Simulation summary

monoclinic La<sub>6</sub>Co<sub>2</sub>In (C2/m) was studied in r2SCAN meta-GGA, where its product of resistivity and electron mean free path along the least favourable axis equals 30.3 ×10⁻¹⁶ Ω m².
Within r2SCAN meta-GGA, orthorhombic Mg<sub>6</sub>Rh<sub>5</sub>Zn (Immm) is found to have a product of resistivity and electron mean free path along the least favourable axis of 15.5 ×10⁻¹⁶ Ω m².
Within r2SCAN meta-GGA, tetragonal Eu<sub>5</sub>Pb<sub>3</sub> (I4/mcm) is found to have a product of resistivity and electron mean free path along the least favourable axis of 107 ×10⁻¹⁶ Ω m².
Within r2SCAN meta-GGA, Ta4NiRh (I422) is found to have a product of resistivity and electron mean free path along the least favourable axis of 16.8 ×10⁻¹⁶ Ω m².
monoclinic NaCu<sub>2</sub>MnBr<sub>6</sub> (C2/c) was studied in r²SCAN+U+rVV10, where its product of resistivity and electron mean free path along the least favourable axis equals 144 ×10⁻¹⁶ Ω m² and its current spin polarization equals 100 %.
Within r2SCAN meta-GGA, monoclinic Ni<sub>2</sub>RhCu<sub>3</sub> (P2<sub>1</sub>/m) is found to have a product of resistivity and electron mean free path along the least favourable axis of 15.0 ×10⁻¹⁶ Ω m² and a current spin polarization of 53 %.
Within r²SCAN+rVV10, rhombohedral Ba<sub>2</sub>AgAl (R3m) is found to have a product of resistivity and electron mean free path along the least favourable axis of 41.6 ×10⁻¹⁶ Ω m² and a current spin polarization of 28 %.
hexagonal Ti<sub>4</sub>ZnC<sub>2</sub>As (P-6m2) was studied in r2SCAN meta-GGA, where its product of resistivity and electron mean free path along the least favourable axis equals 29.2 ×10⁻¹⁶ Ω m².
Within r2SCAN meta-GGA, NbVCAs (P-3m1) is found to have a product of resistivity and electron mean free path along the least favourable axis of 13.5 ×10⁻¹⁶ Ω m².
Within r2SCAN meta-GGA, tetragonal CaLa (P4/nmm) is found to have a product of resistivity and electron mean free path along the least favourable axis of 30.0 ×10⁻¹⁶ Ω m².
Within r2SCAN meta-GGA, orthorhombic V<sub>7</sub>Ru<sub>5</sub> (Cmmm) is found to have a product of resistivity and electron mean free path along the least favourable axis of 10.6 ×10⁻¹⁶ Ω m² and a current spin polarization of 6 %.
Within r2SCAN meta-GGA, monoclinic HfMn<sub>2</sub>Pd<sub>8</sub> (C2/m) is found to have a product of resistivity and electron mean free path along the least favourable axis of 26.9 ×10⁻¹⁶ Ω m².
tetragonal La<sub>2</sub>MgPd<sub>4</sub>Al<sub>3</sub> (P-4m2) was studied in r2SCAN meta-GGA, where its product of resistivity and electron mean free path along the least favourable axis equals 29.7 ×10⁻¹⁶ Ω m².
Within r2SCAN meta-GGA, tetragonal FePd<sub>6</sub>Cu (P4/mmm) is found to have a product of resistivity and electron mean free path along the least favourable axis of 9.46 ×10⁻¹⁶ Ω m² and a current spin polarization of 35 %.
Within r²SCAN+rVV10, monoclinic Ba<sub>2</sub>SrIn<sub>2</sub>Sb<sub>4</sub> (C2/m) is found to have a product of resistivity and electron mean free path along the least favourable axis of 383 ×10⁻¹⁶ Ω m².
hexagonal Ta<sub>2</sub>BSb (P6<sub>3</sub>/mmc) was studied in r2SCAN meta-GGA, where its product of resistivity and electron mean free path along the least favourable axis equals 31.1 ×10⁻¹⁶ Ω m².